First-principles data

## C26H16 (P-1, triclinic)
r2SCAN+D3(BJ) results
unit cell volume: 747.6 Å³
number of formula units Z: 2

## BaCO3 (R32, rhombohedral)
CHGNet 0.3.0 (machine-learned potential) results
cell volume V (hexagonal axes): 265.2 Å³
number of atoms in the cell: 15